First-principles data

| compound | symmetry | case | theory | result |
|---|---|---|---|---|
| rhombohedral MgSe | R3m | - | r²SCAN+rVV10 | mean force-constant self-term for Mg 100 N/m; mean force-constant self-term for Se 112 N/m |
| orthorhombic H4PdSr2 | Pnma | - | DFT-r2SCAN | E_hull 0.0 meV/atom; cohesive energy 3.07 eV atom⁻¹; crystal density 4.68 g/cc |
| Sr2Pd2GaAl | Ibam | - | DFT-r2SCAN | Re(ε) at 633 nm -6.3; imaginary dielectric function ε_2(633 nm) 15 |
| triclinic Ca6Mn7O24Sr2Ti | P1 | - | r²SCAN+U | effective density of states for holes at room temperature 2.1e+20 cm^-3; E(VB) − E(VB−1) in the spin channel of the valence-band maximum 0.01 eV; absolute energy difference between the majority- and minority-spin VBMs 0.04 eV |
| cubic Ag3HfLiS4 | P-43m | - | DFT-r2SCAN | electron effective mass m* 0.36 m₀ |
| YSnSe | I4/mmm | - | r²SCAN+rVV10 | CIE 1976 lightness 67; colour parameter a* 11; CIELAB b* (+ yellow, − blue) -5; C* value in CIELAB color space 12 |
| Sc0.75Cr0.25N | Fm-3m | substitutionally disordered alloy | DFT-r2SCAN | formation energy per atom -1.8 eV atom⁻¹ |
| cubic Co4NbRu | F-43m | - | DFT-r2SCAN | average net Bader charge per Nb atom 1.25 e; average net Bader charge per Co atom -0.19 e; average net Bader charge per Ru atom -0.51 e |